- GeO₂ in No. 162: r2SCAN+U share of the heat-carrying phonons' scattering that is by four-phonon collisions at 300 K by the Boltzmann equation in r2SCAN+U 2.0 %
- bunsenite (NiO), temperature: 300: r2SCAN+U share of the heat-carrying phonons' scattering that is by four-phonon collisions at 300 K by the Boltzmann equation in r2SCAN+U 9.1 %, free path beyond which half of the heat is carried at 300 K by the Boltzmann equation in r2SCAN+U 161.2 nm
- Mg2TiCl6 in Pnnm, temperature: 300, grain: 20: r2SCAN+U+rVV10 share of the heat-carrying phonons' scattering that is by four-phonon collisions at 300 K by the Boltzmann equation in r2SCAN+U 10.5 %, free path beyond which half of the heat is carried at 300 K by the Boltzmann equation in r2SCAN+U 12.0 nm